Computed values

Crystal	Space group	System	Theory	Result
Bi1 Ti1 Zr1	I4/mmm, no. 139	-	r²SCAN	states at the Fermi level 0.47 per eV per atom
Mg3 Mo1 N4	Pmn2$_1$, no. 31	-	HSE06	lattice thermal conductivity along a at 300 K by the Boltzmann equation in HSE06 40.07 W/(m K); lattice thermal conductivity along b at 300 K by the Boltzmann equation in HSE06 33.09 W/(m K); lattice thermal conductivity along c at 300 K by the Boltzmann equation in HSE06 41.68 W/(m K); free path beyond which half of the heat is carried at 300 K by the Boltzmann equation in HSE06 147.4 nm; mean lattice thermal conductivity with one isotope of each element at 300 K by the Boltzmann equation in HSE06 41.05 W/(m K); share of the heat-carrying phonons' scattering that is by four-phonon collisions at 300 K by the Boltzmann equation in HSE06 2.4 %
LuCu2O4	I41/a	-	vdW-DF-cx	magnetic moment 0.00 μB per atom
MoRuRhPt	Pmmm	99Ru Mössbauer spectrum	r²SCAN	isomer shift against Ru metal (Ru) -0.14 mm/s; quadrupole coupling (Ru) -0.10 mm/s; field gradient Vzz (Ru) -1.31 ×10²¹ V/m²; field gradient's asymmetry (Ru) 0.42
Au1 Pt2 W1	P4/mmm, no. 123	-	r²SCAN	field gradient's asymmetry (W) 0.00
Mg1 P1 S1 Se2	C2/m, no. 12	-	r2SCAN+rVV10	electron effective mass 0.66 electron masses
Li2 Np3 Se6 Tl1	C2/m, no. 12	-	r2SCAN+rVV10	energy above hull 55 meV/atom; cohesive energy 4.59 eV/atom; density 7.19 g/cm³; formation energy with spin-orbit coupling -1.466 eV/atom
La1 Pa1 S6 Sr2	R3, no. 146	-	r2SCAN+rVV10	electron density of states mass 29 m_e; effective density of conduction states at 300 K 3.9e+21 per cm³; distance to the next conduction band 0.16 eV; hole mass 5.5 m_e; hole density of states mass 14 m_e; effective density of valence states at 300 K 1.3e+21 per cm³